r²SCAN gives NiIrZnGa in F-43m a states at the Fermi level of 0.45 per eV per atom.

r²SCAN predicts that Zr$_{2}$Rh$_{4}$Pt$_{2}$B in I4/mmm, tetragonal has a states at the Fermi level of 0.55 per eV per atom.

r²SCAN predicts that SmNiP in P6$_{3}$/mmc, hexagonal has a states at the Fermi level of 0.56 per eV per atom.

r²SCAN gives ZnIn$_{8}$Sn$_{2}$ in C2/m, monoclinic a states at the Fermi level of 0.39 per eV per atom.

r²SCAN predicts that MgAg$_{5}$Au$_{5}$ in P-1, triclinic has a states at the Fermi level of 0.24 per eV per atom.

r²SCAN gives AuInSn in P-1 a states at the Fermi level of 0.29 per eV per atom.

r²SCAN predicts that Pd$_{3}$CuAg in P-1, triclinic has a states at the Fermi level of 0.87 per eV per atom.

r²SCAN predicts that Mn4Co5Ga in P4/mmm has a states at the Fermi level of 0.63 per eV per atom.

r²SCAN predicts that Ba$_{5}$Mg$_{18}$Si$_{13}$ in P-62m, hexagonal has a states at the Fermi level of 0.11 per eV per atom.

r²SCAN predicts that Zr$_{3}$Ga in Pm-3m, cubic has a states at the Fermi level of 0.64 per eV per atom.

r²SCAN gives SrNiIrP2 in I-4m2 a states at the Fermi level of 0.60 per eV per atom.

r²SCAN gives MnRu$_{2}$ in C2/m, monoclinic a states at the Fermi level of 0.74 per eV per atom.

r²SCAN gives UOs$_{3}$ in Pm-3m, cubic a states at the Fermi level of 0.68 per eV per atom.

r2SCAN+U gives Cs2Mn3PuF12 in C2/m a states at the Fermi level of 0.38 per eV per atom.

r²SCAN predicts that LaRu$_{2}$Si$_{2}$ in I4/mmm, tetragonal has a states at the Fermi level of 0.37 per eV per atom.

r²SCAN gives Y$_{3}$NiGa$_{10}$ in Pmmm, orthorhombic a states at the Fermi level of 0.22 per eV per atom.

r²SCAN gives CrRh$_{4}$CuAl$_{2}$ in P4/mmm, tetragonal a states at the Fermi level of 0.36 per eV per atom.

r²SCAN gives Bi$_{2}$RuO$_{6}$ in P4$_{2}$/mnm, tetragonal a states at the Fermi level of 0.21 per eV per atom.

r²SCAN predicts that ScGaSi in Cmcm has a states at the Fermi level of 0.49 per eV per atom.

r²SCAN gives MgMnPt$_{2}$ in P4/mmm, tetragonal a states at the Fermi level of 0.26 per eV per atom.

r²SCAN gives Ba2Ni3Al9 in C2/c a states at the Fermi level of 0.25 per eV per atom.

r²SCAN predicts that MnAu$_{8}$In$_{2}$ in C2/m, monoclinic has a states at the Fermi level of 0.29 per eV per atom.

r2SCAN+rVV10 gives SrAlBi in Pnma a states at the Fermi level of 0.16 per eV per atom.

r²SCAN gives La$_{2}$Cu$_{4}$AlSn$_{3}$ in P-4m2, tetragonal a states at the Fermi level of 0.39 per eV per atom.

r2SCAN+U gives Pu$_{3}$Cl$_{3}$F$_{5}$ in P-62m, hexagonal a states at the Fermi level of 0.86 per eV per atom.

r²SCAN predicts that TiPdAuZn in F-43m, cubic has a states at the Fermi level of 0.74 per eV per atom.

r²SCAN predicts that ZrTi3Pd2 in P4mm has a states at the Fermi level of 0.73 per eV per atom.

r²SCAN gives Sr$_{3}$Cu$_{2}$Zn$_{9}$ in Immm, orthorhombic a states at the Fermi level of 0.46 per eV per atom.

r²SCAN predicts that ScHf4Zn5 in P4/mmm has a states at the Fermi level of 0.47 per eV per atom.

r²SCAN gives Ti5NiSb2 in I4/mcm a states at the Fermi level of 0.90 per eV per atom.

r²SCAN gives Zr$_{3}$Rh$_{4}$As$_{4}$ in Pm, monoclinic a states at the Fermi level of 0.64 per eV per atom.

r²SCAN predicts that Ca4MgAg5 in P4/mmm has a states at the Fermi level of 0.62 per eV per atom.